{"compound": "La2In5Bi5", "space_group": "C2/m", "method": "r2SCAN+rVV10", "ħω_p (intraband, unscreened) [eV]": 3.51, "lowest unscreened intraband plasma energy over electric-field directions [eV]": 2.16, "energy of the lowest-lying plasmon [eV]": 11.14, "localized surface plasmon resonance quality factor −ε1/ε2 at 633 nm": 0.30, "solar absorptivity of the opaque material [%]": 32, "light transmittance τv of a 10 nm layer [%]": 18}
{"compound": "Mg2Ge (magnesium germanide)", "space_group": "Pnma", "method": "DFT (r2SCAN)", "ħω_p (intraband, unscreened) [eV]": 2.17, "lowest unscreened intraband plasma energy over electric-field directions [eV]": 1.82, "energy of the lowest-lying plasmon [eV]": 13.88, "solar absorptivity of the opaque material [%]": 47, "light transmittance τv of a 10 nm layer [%]": 13, "hyperbolic bandwidth [eV]": 0.00}
{"compound": "AuBi2Se", "space_group": "R-3m", "method": "r2SCAN+rVV10", "ħω_p (intraband, unscreened) [eV]": 8.06, "lowest unscreened intraband plasma energy over electric-field directions [eV]": 7.73, "energy of the lowest-lying plasmon [eV]": 10.86, "localized surface plasmon resonance quality factor −ε1/ε2 at 633 nm": 0.48, "solar absorptivity of the opaque material [%]": 21, "light transmittance τv of a 10 nm layer [%]": 14}
{"compound": "Mn3FeN4", "space_group": "I-42m", "method": "DFT (r2SCAN)", "ħω_p (intraband, unscreened) [eV]": 1.69, "lowest unscreened intraband plasma energy over electric-field directions [eV]": 1.36, "energy of the lowest-lying plasmon [eV]": 9.83, "solar absorptivity of the opaque material [%]": 50, "light transmittance τv of a 10 nm layer [%]": 26, "hyperbolic bandwidth [eV]": 0.00}